Hg2Cd2ZnTe5 in #119 by r2SCAN shifted to the HSE06 gap + SOC => refractive index for 589 nm light polarised normal to the c axis 3.25, c-axis refractive index at 589 nm 3.41
AgHgAsS3 in #9 by r2SCAN meta-GGA => elastic modulus c44 15.6 GPa, elastic modulus c55 13.6 GPa, elastic modulus c66 19.4 GPa, elastic modulus c15 5.0 GPa, elastic modulus c25 -6.7 GPa, elastic modulus c35 -6.6 GPa